Computed values

* Mg5Au4Zn2 (#12): DFT-r2SCAN electric field gradient V_zz at Zn 2.46 ×10²¹ V/m², η of the EFG at Zn 0.80, magnitude of e²qQ/h at the Zn site 7.25 MHz, highest NQR transition frequency for Zn 1.98 MHz
* MgSn5Br12 (C2/m): r2SCAN+rVV10 electric field gradient V_zz at Mg 0.127 ×10²¹ V/m², η of the EFG at Mg 0.04, magnitude of e²qQ/h at the Mg site 0.612 MHz, highest NQR transition frequency for Mg 0.183 MHz
* Mg3ZrCo8 (R3m): DFT-r2SCAN electric field gradient V_zz at Zr -1.19 ×10²¹ V/m², η of the EFG at Zr 0.00, magnitude of e²qQ/h at the Zr site 5.05 MHz, highest NQR transition frequency for Zr 1.52 MHz
* SrTiAsO (P63mc): DFT-r2SCAN electric field gradient V_zz at Sr 2.86 ×10²¹ V/m², η of the EFG at Sr 0.02, magnitude of e²qQ/h at the Sr site 21.1 MHz, highest NQR transition frequency for Sr 3.51 MHz, electric field gradient V_zz at Ti -2.93 ×10²¹ V/m², η of the EFG at Ti 0.24
* Hf3FePt12 (#123): DFT-r2SCAN electric field gradient V_zz at Fe 0.96 ×10²¹ V/m², η of the EFG at Fe 0.96
* Sc2ZrCuO (#123): DFT-r2SCAN electric field gradient V_zz at Sc 2.20 ×10²¹ V/m², η of the EFG at Sc 0.75, magnitude of e²qQ/h at the Sc site 11.7 MHz, highest NQR transition frequency for Sc 2.36 MHz, electric field gradient V_zz at Zr -2.23 ×10²¹ V/m², η of the EFG at Zr 0.00
* PtTe2Br (#12): r2SCAN+rVV10 electric field gradient V_zz at Te 12.9 ×10²¹ V/m², η of the EFG at Te 0.05, electric field gradient V_zz at Br 17.7 ×10²¹ V/m², η of the EFG at Br 0.06, magnitude of e²qQ/h at the Br site 132 MHz, highest NQR transition frequency for Br 66.1 MHz
* AuScTe2 (#113): r2SCAN+rVV10 electric field gradient V_zz at Sc -1.98 ×10²¹ V/m², η of the EFG at Sc 0.84, magnitude of e²qQ/h at the Sc site 10.5 MHz, highest NQR transition frequency for Sc 2.08 MHz, electric field gradient V_zz at Te 21.9 ×10²¹ V/m², η of the EFG at Te 0.96